First-principles data

With r2SCAN, we obtain for Mg3Zn3Se5Te (P3m1) a unit-cell volume (Z = 1) of 305.5 Å³. Calculations on Ca2RuGe2 (C2/m) with r²SCAN+rVV10 yield a unit-cell volume of 427.6 Å³ and a number of formula units Z of 4.